Simulation summary

Ca5FeO6 (calcium iron oxide) (C2/m) by hybrid DFT (HSE06) → largest unsigned sphere-projected magnetic moment among iron sites 3.51 μ_B
orthorhombic LaAsTe(100)/hexagonal CdSe(10-10) interface by r2SCAN+rVV10 with HSE06 band edges → band offset VBM(LaAsTe) − VBM(CdSe) 1.45 eV, band offset CBM(LaAsTe) − CBM(CdSe) 0.449 eV
intermetallic Li4Ba3Sn8 (C2/m) by DFT (r2SCAN) → shear modulus 22.3 GPa, Young's modulus E 54.7 GPa, Poisson's ratio 0.22, D_calc 5.39 g/cm3, modulus of hydrostatic compression 32.9 GPa, universal anisotropy 0.37
Sr on AlGaN2(000-1) by DFT (r2SCAN) → interfacial energy σ 0.37 J/m2
Mg0.745Pb0.255S (Fm-3m), randomly mixed alloy by hybrid DFT (HSE06) → calculated band gap including spin-orbit coupling 2.20 eV
YCu6Ge2 (yttrium copper germanide) (P4/mmm), neutral point defect B(i), 36-atom cell by DFT (LDA) → density of states within about 0.4 eV of the Fermi energy 0.322 states/eV per atom
Ni3Co3Te8 (nickel cobalt telluride) (R-3m) by DFT (r2SCAN) → real dielectric function ε1(633 nm) 0.59, absorptive part ε2 of the complex permittivity for 633 nm light 19
intermetallic HfTaPd6 (P6_3/mmc) by DFT (r2SCAN) → real dielectric function ε1(633 nm) 27, absorptive part ε2 of the complex permittivity for 633 nm light 32
FePSe (P2_1/c) by DFT (r2SCAN) → elastic constant C46 -25.9 GPa
RbK2Ta(O2)4 (I-42m) by r2SCAN+rVV10 → bulk modulus B0 42 GPa
NaTl5I6 (sodium thallium iodide) (C2/m) by r2SCAN shifted to the HSE06 gap+SOC → calculated blueshift of the absorption onset from the bandgap 0.10 eV, photon energy at which the direct absorption coefficient reaches 10 μm⁻¹ 3.04 eV, α_direct at λ = 589 nm 0.00 per μm, theoretical maximum power conversion efficiency of a 0.5 μm thick solar cell from direct absorption 9.5 %
intermetallic Ti2Bi (I4/mmm) by r2SCAN+rVV10 → net spin moment 0.30 μB/atom
Tl3AcU2Te6 (thallium actinium uranium telluride) (C2/m) by r2SCAN+rVV10 → energy above the convex hull 15 meV per atom, atomization energy per atom 4.16 eV/atom, D_calc 7.78 g/cm3, formation enthalpy with spin-orbit coupling -0.937 eV/atom
LuBi2O4Cl (P4/mmm) by r2SCAN shifted to the HSE06 gap → ordinary refractive index at 589 nm 2.33, nc(589 nm) 2.27
LiNbSiO5 (C2/c) by DFT (r2SCAN) → calculated band gap 3.52 eV
intermetallic Ba3Mg7Sn4 (C2/m) by DFT (r2SCAN) → unscreened plasma frequency 2.01 eV, Fermi velocity vF (rms) 3.74 ×10⁵ m/s, product of electrical resistivity ρ and carrier mean free path λ 49.4 ×10⁻¹⁶ Ω m², plasma frequency along the direction where it is lowest 1.52 eV, largest principal plasma frequency 2.38 eV, resistivity–mean free path product along the best axis 38.4 ×10⁻¹⁶ Ω m²
Ca3La2Ge5 (calcium lanthanum germanide) (Cmcm), (010) slab by DFT (r2SCAN) → surface energy σ 0.60 J/m2
ScPt2Si2 (scandium platinum silicide) (P4/nmm) by DFT (r2SCAN) → Sc 3d PDOS at EF (states/eV/Sc atom) 1.00, Pt 5d PDOS at EF (states/eV/Pt atom) 0.29, Si 3p PDOS at EF (states/eV/Si atom) 0.33
a-Mo65Ni35 by DFT (r2SCAN) (remark: a learned potential made the glass) → harmonic specific heat at 500 K 0.294 kJ/(kg K), harmonic specific heat at 600 K 0.296 kJ/(kg K)
gamma''-NbNi3 (I4/mmm), at 600 K by DFT (r2SCAN) → 100 × F_cubic/F_harmonic at classical thermal displacements 19, four-phonon scattering as a percentage of all scattering of heat-carrying phonons 25, percentage of κ_lat carried by phonon coherences 3
CaLa5Sn3 (P63/mcm) by DFT (r2SCAN) → EFG Vzz (Ca) -0.18 ×10²¹ V/m², calcium electric field gradient (EFG) asymmetry parameter 0.00, modulus of the calcium nuclear quadrupole coupling e²Qq/h 0.175 MHz, highest-frequency Ca NQR line 0.037 MHz, EFG Vzz (Sn) -4.48 ×10²¹ V/m², tin electric field gradient (EFG) asymmetry parameter 0.12
Tl2InSe3 (thallium indium selenide) (C2/c) by r2SCAN+rVV10 → density of states at the Fermi energy 0.31 per eV per atom
ThSiTe (I4/mmm) by r2SCAN+rVV10 → interband contribution to ε2 at 3 eV 18, interband contribution to ε2 at 5 eV 8.7
K2CaPbI6 (potassium calcium lead iodide) (Fm-3m) by hybrid DFT (HSE06) → D_calc 3.685 g/cm3, mean NN distance 3.363 Å, lattice constant a 12.51 Å, avg. NN distance at the I site (2 neighbors) 3.128 Å
KLiGe4Si2P6 (Pm) by DFT (r2SCAN) → D_calc 2.98 g/cm3, decomposition energy (negative if stable) 4 meV per atom, atomization energy per atom 3.70 eV/atom
orthorhombic LiC(011)/cubic BaF2(110) interface, coincidence cell 2 by r2SCAN+rVV10 with HSE06 band edges → band offset VBM(LiC) − VBM(BaF2) 3.24 eV, band offset CBM(LiC) − CBM(BaF2) -0.949 eV
Na3Pa2NbN6 (sodium protactinium niobium nitride) (C2/m) by r2SCAN shifted to the HSE06 gap → RI (λ = 589 nm, ⊥ ab plane) 2.34, refractive index na at 589 nm 3.07, refractive index at 589 nm for light polarized along b 3.07
Ta5NbW4 (P4/mmm) by DFT (r2SCAN) → 400–700 nm absorption cross section per volume of a sphere in water in the small-particle limit 14 μm²/μm³, 700–1350 nm absorption cross section per volume of a sphere in water in the small-particle limit 5.0 μm²/μm³
intermetallic Ca2Ag3GaSn4 (P-4m2) by DFT (r2SCAN) → Ca 3d PDOS at EF (states/eV/Ca atom) 0.17, Ag 4d PDOS at EF (states/eV/Ag atom) 0.047, Ga 4s PDOS at EF (states/eV/Ga atom) 0.069, Ga 4p PDOS at EF (states/eV/Ga atom) 0.064, Sn 5s PDOS at EF (states/eV/Sn atom) 0.046, Sn 5p PDOS at EF (states/eV/Sn atom) 0.30
Rb2WI2Cl4 (I4/mmm) by r2SCAN+U+rVV10 → size of the spin moment per tungsten atom with spin-orbit interaction included 1.22 μ_B
BaAl4O7 (barium aluminum oxide) (Pnma), point defect Eu(Ba) by r2SCAN with HSE06 band edges → E_ZPL (electron capture, initial charge +1) 3.54 eV, Franck-Condon shift dFC for capture of an electron by a center of charge +1 1.02 eV, average phonon energy for electron capture in charge state +1 57 meV, Huang–Rhys factor (lower bound) for electron capture in the +1 charge state 18.0, peak emission energy Eem for electron capture at charge +1 (if radiative) 2.52 eV
YCuSe2 (yttrium copper selenide) (Pnma) by DFT-PBEsol → min. optical phonon freq. at Γ (imag. as negative) 31.15 cm⁻¹